Simulation summary

Ta2NbRh (space group Fm-3m, cubic)
functional: r2SCAN meta-GGA
unit cell volume (Z = 4): 266.1 Å³

RbHO (space group Cmc21, orthorhombic)
functional: DFT-LDA
unit cell volume: 169.2 Å³
number of atoms in the cell: 12
volume per atom: 14.10 Å³

Mn3(PO4)2 (space group P21/c)
functional: r²SCAN+rVV10
volume of the unit cell: 306.3 Å³
number of atoms in the cell: 26

HgPb4S5 (space group R-3m)
functional: PBE0
volume of the unit cell (hexagonal axes, Z = 3): 759.4 Å³

LiTaRuPb (space group F-43m, cubic)
functional: DFT (PBEsol)
volume of the unit cell: 254.9 Å³
number of atoms in the cell: 16

TiNb2Co4Al5 (space group Pm)
functional: SevenNet-0 (machine-learned potential)
cell volume V: 167.5 Å³
number of atoms in the cell: 12

LaAu2Ge2 (space group I4/mmm, tetragonal)
functional: WC
volume of the unit cell (10 atoms): 206.2 Å³

BaRuIrO6 (space group P312, trigonal)
functional: r2SCAN meta-GGA
unit cell volume (9 atoms): 135.3 Å³